Computed values

Crystal & Symmetry & Functional & ZPVE (r²SCAN) [meV/atom] & r²SCAN-calculated S_vib at 298 K [J/(mol K)] \\
\hline
ruthenium(VI) oxide (RuO3) & P6_322 & r2SCAN, harmonic & 75.9 & 59.6 \\
Ag2CdGeTe2Se2 & C2 & r2SCAN+rVV10, harmonic & 21.8 & 364.8 \\